Computed values

DFT-LDA predicts that SnPbGe3Si3 in Pm has a unit cell volume (8 atoms) of 189.6 Å³.

r2SCAN+rVV10 predicts that AlGa4Ir in I4/mcm has a cell volume of 393.9 Å³, a number of atoms in the cell of 24 and a volume per atom of 16.41 Å³.

DFT (r2SCAN) gives Cu7Bi2S7 in R3m a cell volume (hexagonal axes, 48 atoms) of 890.9 Å³ and a volume per atom of 18.56 Å³.

DFT (r2SCAN) gives K4Pd2Te3Se in Cm a volume of the conventional unit cell of 627.9 Å³, a number of formula units Z of 2 and a volume per atom of 31.39 Å³.

PBEsol+D3 predicts that Sn2CaSrO6 in P4/mmm has a cell volume V of 130.2 Å³ and a number of formula units Z of 1.

SevenNet-l3i5 (machine-learned potential) predicts that InCsF3 in R-3 has a unit cell volume (hexagonal axes, 30 atoms) of 652.4 Å³.

DFT (r2SCAN) predicts that CuLiP2N4 in Pc has a unit cell volume of 151.5 Å³ and a number of formula units Z of 2.

DFT (r2SCAN) gives Ti6CoAs2 in P-62m a cell volume of 139.2 Å³ and a number of atoms in the cell of 9.

r2SCAN+rVV10 gives Ag2TaSe4 in P-42m a unit cell volume (Z = 1) of 198.1 Å³.

DFT (r2SCAN) gives Eu2TeF2 in I4/mmm a unit cell volume of 221.2 Å³ and a number of formula units Z of 2.

DFT (r2SCAN) gives Co4Nb3Ge2Si2 in Immm a unit cell volume (22 atoms) of 292.4 Å³.

HSE06+D3 gives C2H12N12O4 in C2/c a cell volume V (120 atoms) of 1083 Å³ and a volume per atom of 9.029 Å³.

rev-vdW-DF2 predicts that ZrMo2Se8 in P-3m1 has a cell volume V of 318.3 Å³ and a number of atoms in the cell of 11.

DFT (r2SCAN) predicts that ZnIr2Zr3 in Pmma has a unit cell volume of 216.7 Å³, a number of atoms in the cell of 12 and a volume per atom of 18.06 Å³.

r2SCAN+rVV10 predicts that Rb2PdTe2 in Immm has a cell volume V (Z = 2) of 345.6 Å³ and a volume per atom of 34.56 Å³.

DFT (r2SCAN) predicts that Y2GaAlN4 in P2/m has a unit-cell volume (8 atoms) of 93.57 Å³.

SevenNet-l3i5 (machine-learned potential) gives Sc4Sb3Se in Pm-3m a volume of the unit cell (Z = 1) of 194.7 Å³.

HISS predicts that Cd2KCsP2 in C2/m has a volume of the conventional unit cell (12 atoms) of 361.9 Å³.

SevenNet-l3i5 (machine-learned potential) gives Re3MoS4Te4 in R3m a volume of the unit cell (hexagonal axes) of 806.0 Å³ and a number of formula units Z of 3.

DFT-LDA gives L10 AuPd a unit cell volume of 30.72 Å³ and a number of formula units Z of 1.

HSEsol+SOC gives CsLiO2Cl in Cm a cell volume V (10 atoms) of 231.0 Å³.

DFT (r2SCAN) gives ZrSi3 in Pmma a unit cell volume (80 atoms) of 1406 Å³ and a volume per atom of 17.57 Å³.

PET-MAD-S 1.6 (machine-learned potential) predicts that LaSi2 (lanthanum disilicide) in P6_3mc has a volume of the unit cell of 139.8 Å³, a number of atoms in the cell of 6 and a volume per atom of 23.30 Å³.

DFT (r2SCAN) gives RuZr2HfN4 in P-6m2 a unit cell volume of 91.69 Å³ and a number of atoms in the cell of 8.